Calculated properties

Ca3InAs3 [Pnma] | r2SCAN+rVV10 | bulk modulus K: 50 GPa